Calculated properties

Task: estimate the PBE+U result for EuYGaSi3 in Pnma.
Answer: conventional cell volume (24 atoms) 517.0 Å³

Task: estimate the DFT-r2SCAN result for LaZrPt2Ge2 in P-3m1.
Answer: unit cell volume (6 atoms) 121.0 Å³

Task: estimate the DFT-r2SCAN result for ordered Mg0.5Cd0.25Hg0.25Te in I-4.
Answer: volume of the conventional unit cell (16 atoms) 552.8 Å³

Task: estimate the PBE0 result for ZnTiO3 in Imma.
Answer: volume of the unit cell (Z = 16) 890.4 Å³ and volume per atom 11.13 Å³

Task: estimate the MACE-MPA-0 (machine-learned potential) result for HfZr4N5 in C2/m.
Answer: volume of the conventional unit cell 242.5 Å³ and number of formula units Z 2

Q: What does AM05 give for WRu3Co2 in P-6m2?
A: The cell volume V is 76.29 Å³ and the number of atoms in the cell is 6.

Task: estimate the r2SCAN+rVV10 result for TmCuS2 in Pnma.
Answer: conventional cell volume 315.5 Å³, number of formula units Z 4 and volume per atom 19.72 Å³

Task: estimate the DFT-r2SCAN result for Ti3V3Sn2 in R32.
Answer: unit cell volume (hexagonal axes) 406.1 Å³, number of atoms in the cell 24 and volume per atom 16.92 Å³